* orthorhombic AlSi₄As (Pmn2₁), temperature: 300: Boltzmann equation in r²SCAN mean lattice thermal conductivity in r2SCAN at 300 K 42.3 W/(m K), lattice thermal conductivity in its worst direction at 300 K by the Boltzmann equation in r2SCAN 27.87 W/(m K), ratio of the best direction's lattice thermal conductivity to the worst's at 300 K by the Boltzmann equation in r2SCAN 2.20, mean width of the phonons, as a share of their frequency, at 300 K by the Boltzmann equation in r2SCAN 0.30 %, share of the lattice thermal conductivity that is tunnelling between modes at 300 K by the Boltzmann equation in r2SCAN 0.55 %
* γ-lithium metaborate, temperature: 300: Boltzmann equation in r²SCAN mean lattice thermal conductivity in r2SCAN at 300 K 35.2 W/(m K), lattice thermal conductivity in its worst direction at 300 K by the Boltzmann equation in r2SCAN 33.94 W/(m K), mean width of the phonons, as a share of their frequency, at 300 K by the Boltzmann equation in r2SCAN 0.80 %, share of the lattice thermal conductivity that is tunnelling between modes at 300 K by the Boltzmann equation in r2SCAN 1.00 %